DFT results

Cd2Sn2Se3Te in C2/m; r2SCAN meta-GGA; min. Te–1NN distance 3.033 Å; maximum distance from Te to its first-shell neighbors 3.101 Å